CoBrCl (Pmn21) by r²SCAN+U → ρ 4.31 g/cm³, decomposition energy (negative if stable) 69 meV per atom
K4AgC2O6F2 (Cmce) by r²SCAN → atomic volume 15.6 Å3/atom
Mg2SrAs2 (P-3m1) by HSE06, on the structure from r²SCAN+rVV10, of the electrons alone, at long wavelengths → n (HSE06) 2.736, birefringence at the HSE06 level 0.022
tetragonal WPbO4 by HSE → theoretical Eg 4.59 eV; vs experiment: band gap 3.9 eV (scheelite)